First-principles data

Ti2ZnN MAX phase, spin-orbit: if heavy by r²SCAN → ωln 18.0 meV, clean-limit London penetration depth (r2SCAN, with any spin-orbit correction) 65 nm, r2SCAN superconducting coherence length in the clean limit, including any spin-orbit correction 484 nm, relative spread of the superconducting gap over the Fermi surface (r2SCAN, with any SOC correction) 224 %, λ⟨ω²⟩ (r2SCAN, with any SOC correction) 412 meV²